Calculated properties

Q: What does r²SCAN give for beta-Mo2N?
A: The calculated density is 9.53 g/cm³, the energy above the lowest-energy combination of other phases is 44 meV per atom, the atomization energy per atom is 5.67 eV/atom and the N(E_F) is 0.68 per eV per atom.
Measurements on it find a density of 9.3 g/cm³ (β, tetragonal).